Simulation summary

r2SCAN gives the Zr-Pt-Ga compound Zr4PtGa3 (space group Pmm2) a unit cell volume (8 atoms) of 154.6 Å³.
PBEsol predicts that S1 Sn6 Te5 (space group C2/m) has a cell volume (Z = 2) of 713.4 Å³ and a volume per atom of 29.73 Å³.